First-principles data

We ran HSE06 + spin-orbit coupling on beta-gold monoselenide and found that its undoped Seebeck coefficient (third, 300 K) is 188 μV/K, its undoped Seebeck coefficient (third, 600 K) is 125 μV/K and its undoped Seebeck coefficient (third, 900 K) is 81 μV/K.